crystal  space group  method  result
C8H12ClN3O3S  P2_1, #4  r²SCAN+rVV10  mean atomic volume 9.4 Å3/atom
LaV(PO4)2  C2/m, #12  r²SCAN+U  electron density-of-states effective mass 9.1 m0; effective density of states in the conduction band at room temperature 6.9e+20 cm^-3; splitting between the lowest CB and the next like-spin CB 1.22 eV; effective mass of a hole (m*h) 8.7 m0; m*_DOS,h 12 m0; Nv at room temperature 1e+21 cm^-3